Computed values

Task: estimate the r²SCAN+rVV10 result for tetragonal AgCl2Cs.
Answer: hole mass (in the ab plane) 1.1 m_e